MnFe2Sb [Fm-3m, cubic]
functional: r2SCAN
maximum local spin magnetic moment μ_spin within a sphere: 3.43 μ_B

RuRh2MgO6 [R3, rhombohedral]
functional: r2SCAN
ΔHf: -1.37 eV per atom

Sr2RhSnO6 [P21/c]
functional: r2SCAN
dE_g/dP: -1.9 meV/GPa
theoretical volumetric deformation potential of the energy gap: 0.32 eV
theoretical volume deformation potential of the minimum direct band gap: 0.58 eV
logarithmic volume derivative of the magnetic moment: 0.42
inverse volume compressibility: 167 GPa

Pnma MoO3(100) on F-43m InAs(110), fit 2
functional: r²SCAN+rVV10
separation work: 0.468 J/m^2
minimum distance across the interface d_min: 1.84 Å
interface dipole: 2.06 eV

CdMg3Te4 [Pmm2]
functional: AM05
volume per atom: 34.5 Å³/atom

LiSrAs [P4/nmm], on the lattice of LiSrP
functional: PET-MAD-S 1.6 (machine-learned potential)
softest optical mode frequency at q = 0 (negative if unstable): 95.63 cm^-1

Ca5Pd2In [I4/mcm], (001) surface, ending in In over 2 Ca
functional: r2SCAN
electron work function: 4.14 eV

Na3ScP2O8 [C2/m, monoclinic]
functional: r2SCAN
Sc 3d orbital occupancy per atom: 1.1
mean energy of the filled scandium 3d states measured from the valence band edge: -3.57 eV
P 3p orbital occupancy per atom: 1.1
mean energy of the filled phosphorus 3p states measured from the valence band edge: -4.98 eV
O 2p orbital occupancy per atom: 5.1
mean energy of the filled oxygen 2p states measured from the valence band edge: -2.67 eV

SiO2 [Ia-3d, cubic]
functional: r2SCAN
ΔHf: -3.01 eV per atom
experimental value: SiO2 (phase not stated): formation enthalpy = -910.9 kJ/mol, or -3.147 eV/atom (298.15 K, solid)

a-(In2O3)0.25(SnO2)0.387(SiO2)0.362
functional: r2SCAN
remark: a learned potential made the glass
static dielectric constant: 11.381

Al6CuAgNi2(11-20) slab [P3m1, trigonal], 8.2 Å film
functional: r2SCAN
theoretical electronic band gap: 0.00 eV

amorphous 72.2SiO2·27.8Na2O
functional: r²SCAN+rVV10
remark: a learned potential made the glass
electronic dielectric constant εel: 2.25
static dielectric constant: 6.26